Within r²SCAN, Ag$_{4}$Mg$_{2}$Sr$_{3}$ [C2/m] is found to have a 46 component of the elastic stiffness tensor in Voigt notation of -2.0 GPa. Within r²SCAN+U and HSE06, MnBaSi$_{3}$O$_{9}$ [P-6c2] is found to have a 11 component of the elastic stiffness tensor in Voigt notation of 213 GPa, a 12 component of the elastic stiffness tensor in Voigt notation of 77.3 GPa, a 13 component of the elastic stiffness tensor in Voigt notation of 90.3 GPa, a 33 component of the elastic stiffness tensor in Voigt notation of 236 GPa and a 44 component of the elastic stiffness tensor in Voigt notation of 68.2 GPa. Rb$_{2}$Se$_{3}$ [Cmc2$_{1}$] was studied in r²SCAN+rVV10 and r²SCAN, where its 44 component of the elastic stiffness tensor in Voigt notation equals 8.8 GPa, its 55 component of the elastic stiffness tensor in Voigt notation equals 12.7 GPa and its 66 component of the elastic stiffness tensor in Voigt notation equals 11.8 GPa. C$_{16}$H$_{12}$CdN$_{6}$S$_{4}$ [P2$_{1}$/c] was studied in r²SCAN+rVV10, where its 46 component of the elastic stiffness tensor in Voigt notation equals -0.9 GPa.